Calculations on trigonal SrLaAg$_2$Ga$_2$ [P$\bar{3}$m1] (ε_[11$\bar{2}$0] = -1.2%, uniaxial) with DFT-PBEsol (remark: doubtful: it relaxed to a cell whose proportions differ from the given one's by over 8%) yield a wavenumber of the lowest-lying optical phonon at the Brillouin zone centre (negative if imaginary) of 66.86 1/cm.
Calculations on trigonal ZrSn$_2$Se$_6$ [P$\bar{3}$m1] with rev-vdW-DF2 yield a wavenumber of the lowest-lying optical phonon at the Brillouin zone centre (negative if imaginary) of 16.12 1/cm.
Calculations on monoclinic BaZnIn [C2/m] with PET-OMat-S (machine-learned potential) (remark: doubtful: it relaxed to a cell whose proportions differ from the given one's by over 8%) yield a wavenumber of the lowest-lying optical phonon at the Brillouin zone centre (negative if imaginary) of 42.42 1/cm.
With DFT-r2SCAN, we obtain for tetragonal AgFeI$_4$ [I$\bar{4}$] (remark: not the ground state) a wavenumber of the lowest-lying optical phonon at the Brillouin zone centre (negative if imaginary) of 28.50 1/cm.